DFT results

Cs₃SbTe₄ (I-43m) | HSE06 | calculated min. direct gap: 1.54 eV | calculated E_g (with SOC): 1.35 eV | calculated minimum direct band gap with spin-orbit coupling: 1.47 eV
Ca₅SbZn₂ (I4/mcm) | r2SCAN | bulk modulus K: 33 GPa
InOScY₂ (P4/mmm) | r2SCAN | calculated bandgap: 0.00 eV
As₄BaCo₆ (I4/mmm) | r2SCAN | magnetization M: 0.00 Bohr magnetons per atom
Be7SiN6 (Pmm2) | a fit to the RPA's screening (on r²SCAN's bands) | range-separation parameter: 1.49 Å⁻¹
Pnma YScO3(100) on Pm-3m LaAlO3(110) | r²SCAN+rVV10 with HSE06 band edges | band offset VBM(YScO₃) − VBM(LaAlO₃): -0.299 eV | band offset CBM(YScO₃) − CBM(LaAlO₃): 1.13 eV
SrYPt2Ga2 (P-3m1) | r²SCAN+SOC | volume per atom: 21.9 Å³ per atom
Cs3Ga7Si6Sb4 (F-43m), (100) surface | r²SCAN+rVV10 (remark: perhaps lowered by a distortion) | E_surf: 0.65 J m⁻²